When CoMgGe in P4/nmm is calculated with GGA-PBEsol, the electronic density of states near the Fermi level (within about 0.2 eV) is 0.610 states/eV per atom.
We ran HSE on a BaAuAgGe2(100) slab in I-4m2 (6.9 Å film) and found that its electronic density of states near the Fermi level (within about 0.2 eV) is 0.400 states/eV per atom.
When LuCu5 in P6/mmm (on the lattice of LuNi5) is calculated with WC, the electronic density of states near the Fermi level (within about 0.2 eV) is 0.499 states/eV per atom.
When Sc2Zn4AlGa3 in C222 (on the lattice of Y2Zn4AlGa3) is calculated with GGA-PBEsol, the electronic density of states near the Fermi level (within about 0.2 eV) is 0.270 states/eV per atom.
When Sc5HfCu4 in P4/mmm is calculated with r2SCAN+rVV10, the electronic density of states near the Fermi level (within about 0.2 eV) is 0.749 states/eV per atom.
We ran WC on BaSr3Pd in Pm-3m and found that its electronic density of states near the Fermi level (within about 0.2 eV) is 0.567 states/eV per atom.
We ran DFT-LDA on Ni2Bi in Fd-3m and found that its electronic density of states near the Fermi level (within about 0.2 eV) is 1.007 states/eV per atom, its spin polarization around the Fermi energy is 10.14 % and its maximum local spin moment is 0.304 μB.
When Al5N2AsSb2 in R3m is calculated with optB88-vdW, the electronic density of states near the Fermi level (within about 0.2 eV) is 0.241 states/eV per atom.